First-principles data

RbZn2(HPO4)(PO4) (space group P-1) by r2SCAN meta-GGA (remark: without LO-TO splitting) -> highest zone-center phonon frequency 3042 cm-1
HfVPd2Si4 (space group P4/mmm) by N12 (remark: without LO-TO splitting) -> highest zone-center phonon frequency 342 cm-1
Ag4LiI5 (space group R-3m) by r2SCAN meta-GGA (remark: without LO-TO splitting) -> highest zone-center phonon frequency 247 cm-1
SrBi2HfO6 (space group R3), under 6 GPa pressure by HSE06 hybrid DFT (remark: without LO-TO splitting) -> highest zone-center phonon frequency 661 cm-1
Cu2Ag2SnSb (space group P4mm) by MACE-MPA-0 (machine-learned potential) (remark: without LO-TO splitting) -> highest zone-center phonon frequency 152 cm-1
BeCd2Te3 (space group P3m1), +2.4% (0001) biaxial strain, out-of-plane dimension fixed by GGA-PBEsol (remark: without LO-TO splitting) -> highest zone-center phonon frequency 460 cm-1
AuCoS2 (space group P63/mmc) by r2SCAN meta-GGA (remark: without LO-TO splitting) -> highest zone-center phonon frequency 437 cm-1
DyAg(C2O4)(SO4)·H2O (space group C2/m) by r2SCAN+rVV10 (remark: has imaginary modes; without LO-TO splitting) -> highest zone-center phonon frequency 3740 cm-1
ordered Cd0.25Zn0.75Se0.25Te0.75 (space group Amm2), ε_biax = +1% in the (010) plane by r2SCAN meta-GGA (remark: without LO-TO splitting) -> highest zone-center phonon frequency 190 cm-1
HfThBr8 (space group I-4m2) by PET-MAD-S 1.6 (machine-learned potential) (remark: without LO-TO splitting) -> highest zone-center phonon frequency 219 cm-1
YAgO2 (space group P63/mmc), at 16 GPa by GGA-PBEsol (remark: without LO-TO splitting) -> highest zone-center phonon frequency 745 cm-1
K2NaCo(CN)6 (space group P21/c) by r2SCAN meta-GGA (remark: without LO-TO splitting) -> highest zone-center phonon frequency 2213 cm-1
TaPt5 (space group Cmmm), under 4 GPa pressure by GGA-PBEsol (remark: without LO-TO splitting) -> highest zone-center phonon frequency 188 cm-1
Cs2CdS2 (space group Ibam) by SevenNet-0+D3(BJ) (machine-learned potential) (remark: without LO-TO splitting) -> highest zone-center phonon frequency 247 cm-1
WMo2Se2Te4 (space group P3m1), ε_biax = -1% in the (0001) plane by rVV10 (remark: without LO-TO splitting) -> highest zone-center phonon frequency 278 cm-1
NiAu (space group P4/nmm), under 4 GPa pressure by PET-OMat-S (machine-learned potential) (remark: without LO-TO splitting) -> highest zone-center phonon frequency 243 cm-1